With DFT (r2SCAN), we obtain for MnNi₂ (space group Cmcm) a colour parameter L* of 80, an a* of 1, a color parameter b* of 2 and a CIELAB chroma C* of 2. With DFT (r2SCAN), we obtain for Ca₃Mn₂Cu₂As₄ (space group P3̄m1) a TCW of -1710 K. Calculations on In₃GaN₄ (space group Cm) with DFT (r2SCAN) yield a mean on-site force constant Φii of In of 252 N/m, a mean on-site force constant Φii of Ga of 225 N/m and a mean on-site force constant Φii of N of 238 N/m. Calculations on CuPd2O5 (space group C2/c) with r2SCAN+U yield a TCW of 19 K. With DFT (r2SCAN), we obtain for Sr₂₁La₆O₂₆ (space group I4/mmm) a total magnetic moment per atom of 0.0 μB per atom. With the RPA on formation and cohesion (on r2SCAN's orbitals), we obtain for antiperovskite Mn3AgN (space group Pm-3m) a cohesive energy E_coh from ACFDT-RPA of 3.20 eV/atom. Calculations on PbSiGe2 (space group C2/m) with DFT (LDA) yield a softest optical mode frequency at q = 0 (negative if unstable) of 36.50 cm⁻¹. With DFT (r2SCAN), we obtain for Na₃SbO₃ (space group I4̄3m) an index of refraction (n) of 1.796 and a Miller's delta of 0.020 pm/V. Calculations on Tl2Sn2Si2O7 (space group P-3m1) with DFT (r2SCAN) yield a mean Bader charge on thallium atoms of 0.79 e, a mean Bader charge on tin atoms of 1.37 e, a mean Bader charge on silicon atoms of 3.32 e and a mean Bader charge on oxygen atoms of -1.57 e. With hybrid DFT (HSE06), we obtain for YScS₂ (space group R3̄m) a calculated bandgap of 0.0 eV. With r2SCAN+U, we obtain for NaUO₂F₂ (space group P2₁/c) an energy above the hull (EAH) of 7 meV/atom and a crystallographic density Dx of 6.06 g cm⁻³. Calculations on Mg₄In₁₅Ga (space group P4/mmm) with DFT (r2SCAN) yield a colour parameter L* of 96, an a* of 0.00, a color parameter b* of 0.00 and a CIELAB chroma C* of 0.00. With DFT (PBEsol), we obtain for W4Ag (space group I4/mmm) a V/N of 16 Å³/atom. With r2SCAN with HSE06 band edges, we obtain for a Tb atom occupying a Sr lattice site in SrCuTeF (space group P4/nmm) (in the growth that favours it most) a defect formation energy at mid-gap of 2.18 eV. Calculations on Rh3Pb2S2 (space group R-3m) with r2SCAN+rVV10 yield an E_f of -0.5 eV/atom. Calculations on B₄C (space group Cm) with DFT (r2SCAN) yield a V/N of 7 Å³/atom.